DFT results

r2SCAN meta-GGA gives PbSrSn2O6 [I-42m, #121] a unit cell volume (20 atoms) of 267.2 Å³ and a volume per atom of 13.36 Å³.
DFT-LDA predicts that MgSnO2 [P4/nmm, #129] has a unit cell volume of 111.7 Å³ and a number of formula units Z of 2.
r2SCAN meta-GGA predicts that ZnMn4FeN6 [C2/m] has a unit cell volume of 219.6 Å³ and a number of formula units Z of 2.
r2SCAN+U gives KCoFe(PO4)2 [P21/c, #14] a unit cell volume (52 atoms) of 673.4 Å³.
r2SCAN meta-GGA gives K2MgCdBr6 [P21/c, #14] a unit cell volume of 1182 Å³ and a number of formula units Z of 4.
SevenNet-l3i5 (machine-learned potential) predicts that Sn3Ge5 [Pmm2] has a unit cell volume of 222.2 Å³ and a number of formula units Z of 1.
r2SCAN meta-GGA predicts that CrZnAl2 [P4/mmm] has a unit cell volume (4 atoms) of 57.80 Å³ and a volume per atom of 14.45 Å³.
PET-OMat-S (machine-learned potential) predicts that NbCrSi [P-62m, #189] has a unit cell volume (Z = 3) of 127.7 Å³.